DFT results

LiTaOsSi in F-43m by MS0 → theoretical E<sub>g</sub>^dir 1.788 eV
cubic Y<sub>4</sub>PdAl<sub>12</sub> in Im-3m, no. 229 by r2SCAN → unscreened Drude plasma frequency ħω_p 3.10 eV, lowest plasmon energy 15.01 eV, α<sub>s</sub> (opaque sample) 38 %, daylight transmittance of a 10 nm film 18 %, ⟨ε<sub>2</sub>^inter⟩ (800–2500 nm) 46
monoclinic SiSeS in P2<sub>1</sub>/c, no. 14 by optB86b-vdW → E<sub>f</sub> -0.5 eV/atom
Ca2NiGe in R3m by r2SCAN+rVV10 → interband contribution to ε<sub>2</sub> at 3 eV 4.5, interband contribution to ε<sub>2</sub> at 5 eV 4.3